NaYIn2I6 [R3, No. 146] by SevenNet-0 (machine-learned potential) (remark: without LO-TO splitting) → highest phonon wavenumber at q = 0 (without LO–TO splitting) 130 cm^-1
Sc2CuAl [P4/mmm, No. 123] by DFT (r2SCAN) (remark: without LO-TO splitting) → highest phonon wavenumber at q = 0 (without LO–TO splitting) 287 cm^-1